Computed values

We ran r²SCAN on Pd9Cu3B5 (P-62m) and found that its unscreened Drude plasma energy is 3.30 eV, its minimum unscreened plasma energy over polarizations is 2.51 eV, its lowest plasmon excitation energy is 19.52 eV, its −ε_1/ε_2 at 633 nm is 0.14, its solar absorptance of an opaque sample is 40 % and its daylight transmission at 10 nm thickness is 24 %. We ran r²SCAN on HfSc2Au (P4/mmm) and found that its V/N is 21.3 Å^3/atom. When tricalcium tungstate (Ca3WO6) (R-3) (calculated at 600 K) is calculated with r²SCAN, the cubic anharmonic force as a percentage of the harmonic force at classical thermal displacements is 22, the percentage of the inverse lifetime of heat-carrying phonons due to four-phonon collisions is 6 and the Wigner coherence term as a percentage of total κ_L is 19. We ran r²SCAN on CaCuAuGeS4 (C2) (remark: doubtful: it relaxed to a cell whose proportions differ from the given one's by over 8%) and found that its V/N is 22.0 Å^3/atom. When AlBr2Cl (Amm2) is calculated with HSE06, the computed direct band gap is 4.57 eV and the computed band gap with SOC is 4.31 eV. We ran r²SCAN on EuInGe2O7 (C2) and found that its V_zz at the In nucleus is -7.15 ×10²¹ V/m², its EFG asymmetry parameter η at the In site is 0.43, its absolute value of eQV_zz/h at the indium nucleus is 133 MHz, its highest ν_NQR(In) is 21.9 MHz, its V_zz at the Ge nucleus is 6.34 ×10²¹ V/m² and its EFG asymmetry parameter η at the Ge site is 0.36. When rutile titanium dioxide (P42/mnm) is calculated with r²SCAN, the wavenumber of the lowest-lying optical phonon at the Brillouin zone centre (negative if imaginary) is 76.83 cm^-1. We ran HSE06 + SOC on electrons in NaCaIrH6 (F-43m) and found that its absolute Seebeck coefficient S(T = 900 K) at doping level N = 1e+18 cm⁻³ is -649 μV/K, its absolute Seebeck coefficient S(T = 900 K) at doping level N = 1e+19 cm⁻³ is -451 μV/K, its absolute Seebeck coefficient S(T = 900 K) at doping level N = 1e+20 cm⁻³ is -257 μV/K and its absolute Seebeck coefficient S(T = 900 K) at doping level N = 1e+21 cm⁻³ is -95 μV/K.